DFT results

formula, symmetry, theory, remark, total moment μ_tot [μB per formula unit]
Eu6O4Cl3Br, Pmn21, PBE+U, another spin order may be lower, 42.0
CaCrO3, Pnma, DFT (PBE), -, 0.00
KIr4Zn2As2, P4/mmm, r2SCAN meta-GGA, -, 0.00
B2 HfCo, Pm-3m, r2SCAN meta-GGA, -, 1.0
Zn15PtHf16O48, P1, HSE06 hybrid DFT, -, 0.00
copper(II) metavanadate, P-1, M05, -, 1.00
Pt2TlIn, Pmmn, r2SCAN meta-GGA, -, 0.00
FeV2Se4, Cmmm, r2SCAN meta-GGA, -, 0.00
ZnCrTiS4, Imma, r2SCAN meta-GGA, -, 0.00
MoTlO4, Cmmm, HSE06 hybrid DFT, another spin order may be lower, 1.00
Ta4MoAs4, I4/m, r2SCAN meta-GGA, -, 0.00
Co4PtNi, Pmm2, HSE12, doubtful: the cell isn't fully relaxed; another spin order may be lower, 9.70